Simulation summary

Q: What does PBEsol give for trigonal In2AlN3 in P-3m1 (under uniaxial strain of -2.4% in the [0001] direction)?
A: The mean transverse strain is 0.506 %.

Q: What does PBEsol give for CuAu-ordered GaAlAs2 in P-4m2 (-3.6% uniaxial strain along [001])?
A: The mean transverse strain is 1.223 %.

Task: estimate the PBEsol result for tetragonal InGaN2 in P-4m2 (under uniaxial strain of -1.2% in the [001] direction).
Answer: mean transverse strain 0.460 %

Task: estimate the PBEsol result for tetragonal Sc2InN3 in I4/mmm (under uniaxial strain of -1.2% in the [001] direction).
Answer: mean transverse strain 0.316 %

Q: What does PBEsol give for tetragonal GeSiO4 in P-42_1m (under uniaxial strain of +1.5% in the [001] direction)?
A: The mean transverse strain is -0.486 %.

Task: estimate the PBEsol result for GeSiC2 in P-4m2 (+1% uniaxial strain along [001]).
Answer: mean transverse strain -0.254 %

Task: estimate the PBEsol result for rhombohedral LiScS2 in R-3m (under uniaxial strain of +0.75% in the [1-100] direction).
Answer: mean transverse strain -0.162 %

Task: estimate the PBEsol result for LaCo2B2 in I4/mmm (+2% uniaxial strain along [001]).
Answer: mean transverse strain -0.411 %